At the r2SCAN level, Ag2NiCa8 (C2/m) shows an energy above the convex hull of 61 meV atom⁻¹, a cohesive energy (E_coh) of 2.55 eV atom⁻¹, a Fermi-level density of states of 0.73 per eV per atom, a band-structure Sommerfeld coefficient γ_band of 18.9 mJ/(mol K²) and a D_calc of 2.67 g/cm3. At the r2SCAN level, Cu2Ir (P-3m1) shows an energy above the convex hull of 56 meV atom⁻¹, a cohesive energy (E_coh) of 4.92 eV atom⁻¹, a Fermi-level density of states of 0.65 per eV per atom, a band-structure Sommerfeld coefficient γ_band of 4.62 mJ/(mol K²), a D_calc of 13.97 g/cm3 and an E_form (SOC) of 0.044 eV atom⁻¹. At the r²SCAN+rVV10 level, BaMnP2Se8 (P-3) shows an energy above the convex hull of 104 meV atom⁻¹, a cohesive energy (E_coh) of 3.48 eV atom⁻¹, a Fermi-level density of states of 0.08 per eV per atom, a band-structure Sommerfeld coefficient γ_band of 2.3 mJ/(mol K²) and a D_calc of 5.00 g/cm3. According to r²SCAN+U, RhCoAsO6 (P-31c) has an energy above the convex hull of 78 meV atom⁻¹, a Fermi-level density of states of 0.04 per eV per atom, a band-structure Sommerfeld coefficient γ_band of 0.90 mJ/(mol K²) and a D_calc of 6.00 g/cm3. At the r²SCAN+rVV10 level, Sn2AuTe (R3m) shows an energy above the convex hull of 107 meV atom⁻¹, a cohesive energy (E_coh) of 3.42 eV atom⁻¹, a Fermi-level density of states of 0.38 per eV per atom, a band-structure Sommerfeld coefficient γ_band of 3.60 mJ/(mol K²), a D_calc of 8.88 g/cm3 and an E_form (SOC) of -0.099 eV atom⁻¹. According to r2SCAN, Pa4CmO10 (R-3m) has an energy above the convex hull of 16 meV atom⁻¹, a cohesive energy (E_coh) of 7.70 eV atom⁻¹, a Fermi-level density of states of 0.40 per eV per atom, a band-structure Sommerfeld coefficient γ_band of 1.14 ×10⁻⁴ k_B/K per atom, a D_calc of 10.84 g/cm3 and a net magnetic moment of 0.00 μB per formula unit. According to r2SCAN, U2PaNiS5 (Cmc21) has an energy above the convex hull of 40 meV atom⁻¹, a cohesive energy (E_coh) of 5.76 eV atom⁻¹, a Fermi-level density of states of 0.28 per eV per atom, a band-structure Sommerfeld coefficient γ_band of 5.85 mJ/(mol K²), a D_calc of 8.30 g/cm3 and an E_form (SOC) of -1.660 eV atom⁻¹. At the r2SCAN level, Ga5ScLa4 (P4/mmm) shows an energy above the convex hull of 76 meV atom⁻¹, a cohesive energy (E_coh) of 4.01 eV atom⁻¹, a Fermi-level density of states of 0.45 per eV per atom, a band-structure Sommerfeld coefficient γ_band of 10.6 mJ/(mol K²) and a D_calc of 6.29 g/cm3.